DFT results

DFT-r2SCAN run on Cu3VTeS3 in R3m finished: mean electron mass = 2.20 m_e
r2SCAN+U+rVV10 run on TlMnInBr6 in P-31c finished: mean electron mass = 0.94 m_e
DFT-PBEsol run on ordered ZrPtSn0.25Ge0.25Si0.5 in Pm (remark: doubtful) finished: mean electron mass = 1.06 m_e
DFT-r2SCAN run on SnBi2PbO6 in R3 finished: mean electron mass = 1.50 m_e
mBEEF run on TaIrCuAl in F-43m (remark: doubtful: the gap is so narrow that the bands may be inverted) finished: mean electron mass = 0.33 m_e
DFT-r2SCAN run on chalcopyrite copper aluminium diselenide in I-42d finished: mean electron mass = 0.15 m_e
r2SCAN+U run on NaSn2MoF8 in P-1 finished: mean electron mass = 0.80 m_e
vdW-DF-C09 run on CsYHgSe3 in Cmcm, [010] axis strained uniaxially by -0.75% finished: mean electron mass = 0.22 m_e
DFT-r2SCAN run on B2 caesium bromide, (110) plane strained biaxially by -1.6% finished: mean electron mass = 0.32 m_e
LDA+U run on lanthanum pyrosilicate in C2/m finished: mean electron mass = 0.61 m_e
DFT (LDA) run on SnPtS2Se2 in Pm finished: mean electron mass = 0.53 m_e
DFT-r2SCAN run on K2CaP4O12 in I-4 finished: mean electron mass = 0.55 m_e
DFT-r2SCAN run on Rb4Ca3H10 in I4/mmm finished: mean electron mass = 0.84 m_e
r2SCAN+rVV10 run on In4SnS7 in Pc finished: mean electron mass = 0.41 m_e
r2SCAN+D4 run on Be2Si2PBi3 in C2 finished: mean electron mass = 0.33 m_e
r2SCAN+rVV10 run on C2H8NCl in P2_1/m finished: mean electron mass = 0.87 m_e
r2SCAN+rVV10 run on rubidium hexachlorotechnetate in I4/mmm finished: mean electron mass = 2.30 m_e
v2-sregTM run on 3R-molybdenum(IV) sulfide finished: mean electron mass = 0.64 m_e; vs measured: MoS2 (P63/mmc): electron mass = 0.85 m_e (approximate, electron-doped surface layer, density of order 1e13 cm-2, ARPES)
DFT-r2SCAN run on NaLi2Np3S6 in C2/m finished: mean electron mass = 0.32 m_e
DFT-r2SCAN run on Ga(SeH)Se in Pna2_1 finished: mean electron mass = 0.37 m_e
DFT-r2SCAN run on KHg2F5 in Immm finished: mean electron mass = 0.45 m_e
r2SCAN+rVV10 run on NaZrBr4 in P2/m finished: mean electron mass = 3.00 m_e
r2SCAN+rVV10 run on Cs4Y3NpSe8 in R-3m finished: mean electron mass = 0.52 m_e
r2SCAN+rVV10 run on Rb5HCl4 in Immm finished: mean electron mass = 0.78 m_e